First-principles data

Ba3SrS4 [Cmmm] / r2SCAN+rVV10 / ω<sub>max</sub> 268 cm-1 / highest zone-centre LO frequency 268 cm-1 / arithmetic mean of the phonon frequencies 139 cm-1 / T<sub>D</sub> derived from the average phonon frequency 267 K / largest phonon band gap 0 cm-1 / zero-point energy (ZPE) 25.9 meV per atom
LuMo<sub>2</sub>O<sub>7</sub>F [P2/c, #13] / DFT (r2SCAN) / lutetium 5d occupation number per atom 1.0 / Lu 5d-band center vs. VBM (occupied states) -3.27 eV / lutetium 4f occupation number per atom 14 / Lu 4f-band center vs. VBM (occupied states) -1.31 eV / molybdenum 4d occupation number per atom 3.3 / Mo 4d-band center vs. VBM (occupied states) -3.89 eV
Cs<sub>2</sub>SnP<sub>2</sub>Se<sub>6</sub> [P2<sub>1</sub>/c, #14] / rev-vdW-DF2 / enthalpy of formation -0.60 eV per atom
amorphous Hf-Al-Ti-O (cation ratio Hf:Al:Ti = 39:36:25) / r2SCAN+rVV10 (remark: a learned potential made the glass) / vibrational specific heat (harmonic, T = 500 K) 0.508 J/(g K) / vibrational specific heat (harmonic, T = 600 K) 0.529 J/(g K)
Rh<sub>5</sub>AgZn<sub>6</sub> [Immm, #71] / DFT (r2SCAN) / plasma frequency ω<sub>p</sub> 4.99 eV / root-mean-square Fermi velocity 5.75 ×10⁵ m/s / ρ<sub>0</sub> × λ 12.9 ×10⁻¹⁶ Ω m² / smallest intraband plasma frequency 4.60 eV / ħω_p (max) 5.53 eV / ρλ product along the best axis 11.1 ×10⁻¹⁶ Ω m²
ZrPtGe [Pnma, #62], conduction-band electrons / HSE06 + spin-orbit coupling / highest power factor normalised by the relaxation time at 300 K 2.9 ×10¹⁰ W/(m K² s) / highest power factor normalised by the relaxation time at 600 K 9.2 ×10¹⁰ W/(m K² s) / highest power factor normalised by the relaxation time at 900 K 18 ×10¹⁰ W/(m K² s)
TmTl(100)/monoclinic Ga<sub>2</sub>O<sub>3</sub>(100) contact / r2SCAN+rVV10 with HSE06 band edges (remark: this method failed a lab check: a barrier's change between two metals on one substrate; 4f levels left out) / Schottky barrier Φ<sub>p</sub> 4.17 eV
L12 ScRh<sub>3</sub> / BEEF-vdW / net spin moment 0.00 μB per atom
Al<sub>4</sub>GaN<sub>4</sub>As [Imm2, #44] / DFT (PBEsol) / wavenumber of the lowest-lying optical phonon at the Brillouin zone centre (negative if imaginary) 85.79 cm-1
LiPbAuS2 [P2/c] / DFT (r2SCAN) / electron effective mass along b 0.29 m0 / conduction-band effective mass at 2° from the normal to the (001) plane 0.30 m0 / effective mass m<sub>n</sub>* for electrons 2° away from the a axis 0.44 m0
Sr<sub>3</sub>Ni<sub>4</sub>Si<sub>4</sub> [Immm, #71] / DFT (r2SCAN) / interband contribution to ε<sub>2</sub> at 3 eV 6.7 / interband contribution to ε<sub>2</sub> at 5 eV 6.5
CrCoIr<sub>3</sub> [P-1, #2] / DFT (r2SCAN) / net spin moment 0.00 μB per atom
α-Zn<sub>3</sub>P<sub>2</sub> / HSE06+D3 / calculated lowest direct bandgap 1.18 eV; vs expt.: band gap = 1.5 eV (tetragonal, direct)
WPdNi [Cmcm, #63] / DFT (r2SCAN) / wavenumber of the lowest-lying optical phonon at the Brillouin zone centre (negative if imaginary) 77.91 cm-1
Ba<sub>2</sub>SrAl<sub>2</sub>Sb<sub>4</sub> [C2/m, #12] / r2SCAN+rVV10 / cell volume per atom 33.4 A^3/atom
Ba<sub>2</sub>BiVO<sub>6</sub> [Cmc2<sub>1</sub>, #36] / DFT (r2SCAN) / hole eff. mass (c direction) 1.9 m0 / b-axis hole effective mass 22 m0 / hole eff. mass (a direction) 33 m0
Ba<sub>2</sub>AgF<sub>8</sub> [Immm, #71] / DFT (r2SCAN) / net spin moment 0.00 μB per atom
C<sub>18</sub>H<sub>20</sub>N<sub>2</sub>Se<sub>2</sub> [P-1, #2] / r2SCAN+rVV10 / energy above hull (E<sub>hull</sub>) 190 meV per atom / atomization energy per atom 4.77 eV per atom / volumetric mass density 1.75 g cm⁻³
YAuO<sub>3</sub> [P2<sub>1</sub>/m, #11] / DFT (r2SCAN) / high-frequency dielectric constant ε<sub>∞</sub> 5.74 / lattice contribution to the static dielectric constant 6.71 / RI 2.39 / birefringence 0.469 / sub-bandgap reflectance 0.169 / electronic dipole polarizability 9.36 Å³ per formula unit
CrTa2Te6 [P-1] / r2SCAN+rVV10 / net spin moment 0.06 μB per atom
V<sub>6</sub>CN [P-1, #2] / DFT (r2SCAN) / incompressibility 230 GPa
NaCaBrCl<sub>2</sub> [P2<sub>1</sub>/m, #11] / r2SCAN+rVV10 / energy above hull (E<sub>hull</sub>) 85 meV per atom / atomization energy per atom 3.81 eV per atom / volumetric mass density 2.49 g cm⁻³
Ba<sub>2</sub>GdCl<sub>7</sub> [P2<sub>1</sub>/c, #14] / r2SCAN+rVV10 / mean atoms-in-molecules (AIM) charge on Ba 1.64 e / mean atoms-in-molecules (AIM) charge on Gd 2.12 e / mean atoms-in-molecules (AIM) charge on Cl -0.77 e
K4Hf5O12 [P-3m1] / DFT (r2SCAN) / highest polar longitudinal optical phonon frequency 855 cm-1
Sc<sub>2</sub>GeTe<sub>4</sub> [C2/m, #12], Pm-on-Sc substitution, in the growth limit that most favours this defect / r2SCAN+rVV10 with HSE06 band edges / ΔE<sub>f</sub>(q = 0) with the Fermi energy at the VBM 0.56 eV
ZrW2NbC4 [C2/m] / BLYP / cell volume per atom 11.7 A^3/atom
CaFe2I8 [C2/m] / r2SCAN+U+rVV10 / energy above hull (E<sub>hull</sub>) 84 meV per atom / volumetric mass density 4.32 g cm⁻³ / formation energy with SOC -0.645 eV per atom
MgBe<sub>2</sub>Te<sub>3</sub> [Cc, #9] / hybrid DFT (HSE06) / net spin moment 0.00 μB per atom
RhAu<sub>2</sub>Zn<sub>8</sub> [C2/m, #12] / DFT (r2SCAN) / D(E<sub>F</sub>) with spin-orbit interaction 0.30 per eV per atom
strontium sulfoapatite (Sr<sub>10</sub>(PO<sub>4</sub>)<sub>6</sub>S), conduction-band electrons / r2SCAN + spin-orbit coupling / Seebeck coefficient (1e+18 cm⁻³ doping, 900 K) -634 uV/K / Seebeck coefficient (1e+19 cm⁻³ doping, 900 K) -436 uV/K / Seebeck coefficient (1e+20 cm⁻³ doping, 900 K) -243 uV/K / Seebeck coefficient (1e+21 cm⁻³ doping, 900 K) -68 uV/K
Tm3Ni6Si2 [Im-3m] / DFT (r2SCAN) / elastic modulus c<sub>11</sub> 220 GPa / elastic modulus c<sub>12</sub> 96.2 GPa / elastic modulus c<sub>44</sub> 95.7 GPa
Na<sub>2</sub>MoF<sub>6</sub> [P4<sub>2</sub>/mnm, #136] / r2SCAN+U / energy above hull (E<sub>hull</sub>) 0.0 meV per atom / volumetric mass density 3.35 g cm⁻³